Computed values

Ba3ZrTi2O9 in P4mm | PBEsol | cell volume (Z = 1): 200.0 Å³
Ca2Fe2Ge in C2 | PBE | volume of the unit cell (20 atoms): 412.4 Å³